DFT results

| Compound | Space group | Case | Functional | Remark | Result |
|---|---|---|---|---|---|
| Nb<sub>3</sub>Au<sub>2</sub> | I4/mmm, #139 | - | r2SCAN | - | bulk modulus K 188 GPa |
| TiSnO<sub>3</sub> | P2<sub>1</sub>/m, #11 | neodymium substituting for tin | r2SCAN+rVV10 with HSE06 band edges | further charges may be stable | zero-phonon line (ZPL) for hole capture at q = 0 2.45 eV; relaxation energy for hole capture in charge state 0 0.75 eV; mean phonon energy ħω for hole capture at q = 0 75 meV; Huang–Rhys factor S (lower bound, hole capture, q = 0) 10.0; ΔE<sub>b</sub> (classical, nonradiative hole capture, q = 0) 0.98 eV; E<sub>em</sub> (radiative h⁺ capture, initial charge 0) 1.71 eV |
| TlDySe<sub>2</sub> | R-3m, #166 | at 600 K | r2SCAN+rVV10 | - | frequency at 50% cumulative lattice thermal conductivity 36 cm^-1; frequency at 90% cumulative lattice thermal conductivity 143 cm^-1 |
| Sr<sub>3</sub>CuFe<sub>2</sub>O<sub>8</sub> | Pmm2, #25 | at 300 K | r2SCAN+U | metallic, and in good metals electrons carry most of the heat; the lattice part leaves out scattering by electrons, so may be too high | lattice heat conductivity 2.6 W/mK; lattice contribution to thermal conductivity in the isotopically pure limit 2.6 W/mK; lattice thermal conductivity of a polycrystal with 100 nm grains 2.4 W/mK; lattice heat diffusivity 0.91 mm²/s; C<sub>V</sub> per unit volume 2.86 MJ/(m³ K); heat-capacity-weighted phonon–phonon linewidth in per cent of frequency 6.8 |